Calculated properties

Compound; Symmetry; Functional; μ_Np (excl. 4f moments) [μB]
NpTmO4; R-3m, rhombohedral; r2SCAN meta-GGA; 1.81